r²SCAN+rVV10 and r²SCAN gives GeAs4Se8 (space group F-43m) a largest longitudinal e of 0.30 C/m², a largest longitudinal d of 13.4 pC/N, a largest shear d of 23.2 pC/N, a size of hydrostatic d of 0.0 pC/N, a largest longitudinal g of 50.1 mV m/N and a largest thickness coupling k2 of 0.6 %.

r²SCAN+rVV10 and r²SCAN gives 3R-MoTe2 a largest longitudinal e of 0.62 C/m², a largest longitudinal d of 6.5 pC/N, a largest shear d of 13.1 pC/N, a size of hydrostatic d of 2.7 pC/N, a largest longitudinal g of 41.3 mV m/N and a largest thickness coupling k2 of 1.7 %.

r²SCAN+rVV10 and r²SCAN gives SbPS (space group P1) a largest longitudinal e of 0.51 C/m², a largest longitudinal d of 22.1 pC/N, a largest shear d of 39.3 pC/N, a size of hydrostatic d of 13.6 pC/N, a largest longitudinal g of 187 mV m/N and a largest thickness coupling k2 of 7.3 %.

DFT (r2SCAN) gives ordered Mg0.5Cd0.5S (space group Cm) a largest longitudinal e of 0.35 C/m², a largest longitudinal d of 6.2 pC/N, a largest shear d of 11.2 pC/N, a size of hydrostatic d of 0.0 pC/N, a largest longitudinal g of 90.1 mV m/N and a largest thickness coupling k2 of 1.9 %.